When HfTa2P in Cmcm, no. 63 is calculated with r2SCAN, the modulus of elasticity in shear is 108 GPa, the elastic modulus is 275 GPa, the Poisson's ratio is 0.27, the density is 13.8 g/cc, the incompressibility K is 198 GPa and the elastic anisotropy (universal index) is 0.13. When Ca3PtAu2 in Cmmm, no. 65 is calculated with r2SCAN, the modulus of elasticity in shear is 26.1 GPa, the elastic modulus is 68.6 GPa, the Poisson's ratio is 0.31, the density is 8.70 g/cc, the incompressibility K is 61.1 GPa and the elastic anisotropy (universal index) is 0.09. We ran r2SCAN on ordered PdIn0.75Ga0.25 in R3, no. 146 and found that its modulus of elasticity in shear is 38.4 GPa, its elastic modulus is 105 GPa, its Poisson's ratio is 0.36, its density is 10.2 g/cc, its incompressibility K is 126 GPa and its elastic anisotropy (universal index) is 0.26. When CaLa2Se4 in I-42d is calculated with r²SCAN+rVV10, the modulus of elasticity in shear is 33.4 GPa, the elastic modulus is 84.9 GPa, the Poisson's ratio is 0.27, the density is 5.75 g/cc, the incompressibility K is 61.9 GPa and the elastic anisotropy (universal index) is 0.26. When C2H8ClN5O in P-1 is calculated with r²SCAN+rVV10, the modulus of elasticity in shear is 6.6 GPa, the elastic modulus is 17.8 GPa, the Poisson's ratio is 0.34, the density is 1.63 g/cc, the incompressibility K is 16.6 GPa and the elastic anisotropy (universal index) is 11. When Sc3RhGaAl2Si2 in Amm2, no. 38 is calculated with r2SCAN, the modulus of elasticity in shear is 84.2 GPa, the elastic modulus is 204 GPa, the Poisson's ratio is 0.21, the density is 4.57 g/cc, the incompressibility K is 118 GPa and the elastic anisotropy (universal index) is 0.18. We ran r2SCAN on BaLaZnRuO6 in P1, no. 1 and found that its modulus of elasticity in shear is 58.8 GPa, its elastic modulus is 156 GPa, its Poisson's ratio is 0.33, its density is 6.99 g/cc, its incompressibility K is 150 GPa and its elastic anisotropy (universal index) is 0.45. We ran r2SCAN on La2NiPN in P21/m and found that its modulus of elasticity in shear is 44.1 GPa, its elastic modulus is 115 GPa, its Poisson's ratio is 0.31, its density is 6.49 g/cc, its incompressibility K is 97.1 GPa and its elastic anisotropy (universal index) is 0.35. We ran r2SCAN on ScV3B8 in P6/mmm, no. 191 and found that its modulus of elasticity in shear is 253 GPa, its elastic modulus is 576 GPa, its Poisson's ratio is 0.14, its density is 4.77 g/cc, its incompressibility K is 263 GPa and its elastic anisotropy (universal index) is 0.11. We ran r2SCAN on MgSc2O4 in Fd-3m and found that its modulus of elasticity in shear is 80.6 GPa, its elastic modulus is 206 GPa, its Poisson's ratio is 0.28, its density is 3.54 g/cc, its incompressibility K is 156 GPa and its elastic anisotropy (universal index) is 0.31. When Y3RhZn2 in Cmmm, no. 65 is calculated with r2SCAN, the modulus of elasticity in shear is 36.1 GPa, the elastic modulus is 93.8 GPa, the Poisson's ratio is 0.30, the density is 6.40 g/cc, the incompressibility K is 78.2 GPa and the elastic anisotropy (universal index) is 0.04. When Mg9Co3Ga4O9 in P4/mmm, no. 123 is calculated with r2SCAN, the modulus of elasticity in shear is 106 GPa and the elastic modulus is 260 GPa.